Computed values

Crystal	Symmetry	System	Method	Remark	Average Gd–O bond length [Å]	Average Bi–O bond length [Å]
(Gd0.375Bi0.625)2Sn2O7	Fd-3m	chemically disordered alloy	r2SCAN meta-GGA	The cell didn't keep the structure that is given, since the atoms of one kind of site moved 0.25 Å together, so its values are those of a distorted form	2.48	2.56